Y2AlVO6 (space group P21/c)
functional: r2SCAN+U
avg. spin mag. moment per V (own + induced): 2 μB

TlPbCrCl₆ (thallium lead chromium chloride) (space group P312, no. 149)
functional: r2SCAN+U+rVV10
energy offset ΔE to the next same-spin valence band: 0.15 eV

La₆PdTe₅ (lanthanum palladium telluride) (space group C2/m, no. 12)
functional: r2SCAN+rVV10
stiffness coefficient c44: 32.4 GPa
stiffness coefficient c55: 42.3 GPa
stiffness coefficient c66: 26.3 GPa
stiffness coefficient c15: -17.0 GPa
stiffness coefficient c25: 18.3 GPa
stiffness coefficient c35: 1.1 GPa

FeSi2 (space group P42/mnm)
functional: SevenNet-0 (machine-learned potential)
lowest optical phonon frequency at Γ (imaginary shown as negative): -156.9 cm-1

CaFe2O4-type In₂SrO₄, In-on-Sr antisite (In_Sr), in the growth environment that most promotes this defect
functional: r2SCAN with HSE06 band edges
remark: further charges may be stable
formation energy in the +1 charge state with the Fermi level at the valence band maximum: -1.65 eV
formation energy in the -1 charge state with the Fermi level at the valence band maximum: 4.67 eV

B3 AlSb
functional: r2SCAN+rVV10
formation energy from the elements: -0.24 eV/atom
observed: formation enthalpy = -50.2 kJ/mol

AlTi₃N₂ MAX phase
functional: HSEsol
density of states within about 0.4 eV of the Fermi energy: 0.349 states/eV per atom
Hill shear modulus: 121.5 GPa
Hill-averaged Young's modulus: 305.7 GPa
c11: 372.5 GPa
c12: 131.2 GPa
c13: 127.8 GPa

SrCr₂PaO₈ (strontium chromium protactinium oxide) (space group I4̄m2, no. 119)
functional: r2SCAN+U shifted to the HSE06 gap
n_∞: 2.14
electronic part of the relative permittivity (ε_el): 4.60
refractive index n (λ = 589 nm): 2.24
long-wavelength refractive-index anisotropy: 0.150
optical anisotropy Δn (589 nm): 0.163
lowest photon energy with direct absorption coefficient α_dir ≥ 1 μm⁻¹: 3.34 eV